Simulation summary

Formula & Symmetry & Theory & CIELAB lightness L* & CIELAB a* & CIE b* & C*$_{ab}$ \\
\hline
intermetallic RuZn$_{3}$ & I4/mmm & DFT-r2SCAN & 73 & 1 & 4 & 4 \\
intermetallic BaMg$_{6}$In$_{6}$ & Immm & DFT-r2SCAN & 89 & -1 & -1 & 1 \\
calcium palladium germanide (CaPd$_{2}$Ge$_{2}$) & P4/nmm & DFT-r2SCAN & 86 & -3 & 16 & 16 \\
intermetallic Pd$_{5}$Ag$_{2}$Sn & I4/mmm & DFT-r2SCAN & 83 & 0.00 & 5 & 5 \\
intermetallic La$_{6}$CuIn$_{5}$ & Cmmm & DFT-r2SCAN & 81 & -4 & 2 & 5 \\
Au6Zn12Sn & R-3m & DFT-r2SCAN & 91 & -1 & 0.00 & 1 \\
intermetallic CaPtGa$_{4}$ & Cmcm & DFT-r2SCAN & 84 & -1 & 3 & 3 \\
intermetallic Nb$_{3}$MoCo$_{2}$ & Fmm2 & DFT-r2SCAN & 83 & 2 & 2 & 3 \\
ZrIr & Cmcm & DFT-r2SCAN & 79 & -2 & 4 & 4 \\
magnesium hafnium niobium nitride (Mg$_{4}$HfNb$_{3}$N$_{8}$) & R-3m & DFT-r2SCAN & 49 & -5 & -23 & 24 \\
Ba2Au3Ga & Fmmm & DFT-r2SCAN & 79 & -3 & 5 & 6 \\
Hf$_{2}$GeSb & R3m & DFT-r2SCAN & 74 & -1 & 2 & 2 \\
scandium platinum silicide (Sc$_{2}$PtSi) & Amm2 & DFT-r2SCAN & 79 & -4 & 12 & 12 \\
yttrium rhodium phosphide (Y$_{3}$Rh$_{4}$P$_{4}$) & Immm & DFT-r2SCAN & 74 & -1 & 0.00 & 1 \\
IrLa$_{4}$PS$_{2}$ & P2/m & r2SCAN+rVV10 & 63 & -4 & -5 & 7 \\
barium gold tin antimonide (Ba$_{2}$Au$_{6}$SnSb) & C2/m & DFT-r2SCAN & 80 & 2 & 3 & 4 \\
magnesium hafnium tin carbide (MgHf$_{4}$SnC$_{2}$) & P-6m2 & DFT-r2SCAN & 76 & 5 & 8 & 10 \\
strontium platinum copper silicide (Sr$_{2}$Pt$_{3}$CuSi$_{4}$) & P-4m2 & DFT-r2SCAN & 82 & 0.00 & 13 & 13 \\
intermetallic Mg$_{4}$Ag$_{2}$In$_{3}$ & P-1 & DFT-r2SCAN & 92 & -1 & -1 & 2 \\
intermetallic Ca$_{8}$Mg$_{2}$Ir & C2/m & DFT-r2SCAN & 81 & -1 & 6 & 7 \\
intermetallic LaMgNiAl & Cmc2$_{1}$ & DFT-r2SCAN & 80 & -2 & 0.00 & 2 \\
HfTiNbPt & P4mm & DFT-r2SCAN & 82 & 0.00 & 9 & 9 \\
barium magnesium tin germanide (Ba$_{2}$Mg$_{4}$Sn$_{3}$Ge) & P-4m2 & DFT-r2SCAN & 73 & -3 & -8 & 9 \\
intermetallic Y$_{2}$RhIrGa$_{4}$ & Amm2 & DFT-r2SCAN & 77 & 2 & 6 & 7 \\